Crystal  Symmetry  Functional  Layer strain upon isolation from the bulk [%]  d_interlayer (bulk) [Å]  Shortest interlayer contact distance d_min [Å]
Nb5S8  C2/m  r2SCAN+rVV10  0.0  12.39  3.44